Simulation summary

Q: What does HSE06 hybrid DFT give for Li2 Mn1 Si1 Te4 in I-42m (remark: another spin order may be lower)?
A: The total magnetic moment is 5.00 μB/formula unit.

Q: What does r2SCANh give for Bi1 Fe1 O5 Si1 in Cc?
A: The total spin moment per formula unit is 0.00 μB.

Task: estimate the r2SCAN+U result for calcium scandate in Fd-3m.
Answer: magnetic moment 0.00 μB per formula unit

Task: estimate the r2SCAN meta-GGA result for C1 O5 Sb2 in Fdd2.
Answer: total magnetic moment per formula unit 0.00 μB

Task: estimate the r2SCAN+U result for Ge1 Mn1 O5 Pr1 in P-1 (remark: 4f moments left out).
Answer: magnetic moment 0.00 μB per formula unit

Q: What does r2SCAN meta-GGA give for Sm1 Tl1 Zn1 in P63/mmc (remark: 4f moments left out)?
A: The total magnetization is 0.00 μB per formula unit.

Task: estimate the r2SCAN+rVV10 result for Ca2 Cl2 Te1 in P-3m1.
Answer: net moment 0.00 μB/formula unit

Q: What does r2SCAN meta-GGA give for Ga1 Sc2 Zn1 in Amm2?
A: The total magnetic moment is 0.85 μB per formula unit.

Q: What does HSE06 hybrid DFT give for LiAl2PN4 in Pmn21?
A: The total magnetic moment is 0.00 μB per formula unit.

Q: What does r2SCAN meta-GGA give for Pd1 Pt1 Si1 in P-62m?
A: The total magnetization per formula unit is 0.00 μB.

Task: estimate the HLE17 result for S8 Sn2 Ti1 V1 in P-3m1 (remark: another spin order may be lower).
Answer: magnetic moment 1.00 μB/formula unit

Q: What does r2SCAN meta-GGA give for Ag2 Co1 Pt3 Sc2 in Fmmm (remark: another spin order may be lower)?
A: The total spin moment is 1.01 μB/formula unit.

Task: estimate the r2SCAN meta-GGA result for F6 Ga1 Sr1 in R-3m.
Answer: total magnetic moment 1.00 μB per formula unit

Q: What does r2SCAN meta-GGA give for Mn11ZnO16 in C2 (remark: another spin order may be lower)?
A: The net magnetic moment is 5.01 μB/formula unit.

Q: What does r2SCAN0 give for marcasite iron ditelluride in Pnnm?
A: The magnetic moment is 2.01 μB/formula unit.

Task: estimate the r2SCAN+U result for Cl5 F2 Mn2 Na3 in C2/m.
Answer: magnetic moment 0.00 μB per formula unit